First-principles data

| Compound | Symmetry | Functional | Bulk modulus [GPa] |
|---|---|---|---|
| Ba2GaGeN | P21/m | r2SCAN meta-GGA | 44 |
| Mn4Sb2O9 | Pbcn | r2SCAN+U | 135 |